Computed values

Q: What does r2SCAN meta-GGA give for Y$_5$Te (No. 123)?
A: The elastic constant (C11) is 92.9 GPa, the elastic constant (C12) is 22.7 GPa, the elastic constant (C13) is 38.7 GPa, the elastic constant (C33) is 51.4 GPa, the elastic constant (C44) is 37.8 GPa and the elastic constant (C66) is 34.8 GPa.

Q: What does r2SCAN+rVV10 give for Rb$_3$BAs$_2$ (No. 15)?
A: The elastic constant (C44) is 9.8 GPa, the elastic constant (C55) is 11.2 GPa, the elastic constant (C66) is 7.0 GPa, the elastic constant (C15) is -6.3 GPa, the elastic constant (C25) is 1.5 GPa and the elastic constant (C35) is 1.1 GPa.

Task: estimate the r2SCAN meta-GGA result for BaNb2O6 (C2221).
Answer: elastic constant (C11) 158 GPa, elastic constant (C12) 39.4 GPa, elastic constant (C13) 30.7 GPa, elastic constant (C22) 227 GPa, elastic constant (C23) 86.9 GPa and elastic constant (C33) 202 GPa

Task: estimate the r2SCAN+rVV10 result for Ba$_2$NiP$_2$ (No. 12).
Answer: elastic constant (C46) 5.7 GPa

Q: What does r2SCAN+rVV10 give for Sn$_5$O$_6$ (No. 14)?
A: The elastic constant (C46) is -5.9 GPa.

Task: estimate the r2SCAN meta-GGA result for LaRhN$_3$ (No. 65).
Answer: elastic constant (C11) 227 GPa, elastic constant (C12) 83.6 GPa, elastic constant (C13) 66.2 GPa, elastic constant (C22) 276 GPa, elastic constant (C23) 51.2 GPa and elastic constant (C33) 161 GPa

Task: estimate the r2SCAN+rVV10 result for YSbSe3 (P21/m).
Answer: elastic constant (C11) 73.1 GPa, elastic constant (C12) 23.6 GPa, elastic constant (C13) 22.9 GPa, elastic constant (C22) 81.2 GPa, elastic constant (C23) 17.7 GPa and elastic constant (C33) 31.8 GPa

Q: What does r2SCAN+rVV10 give for AgIn$_2$PSe$_2$ (No. 119)?
A: The elastic constant (C11) is 91.5 GPa, the elastic constant (C12) is 33.3 GPa, the elastic constant (C13) is 50.8 GPa, the elastic constant (C33) is 76.6 GPa, the elastic constant (C44) is 19.1 GPa and the elastic constant (C66) is 10.6 GPa.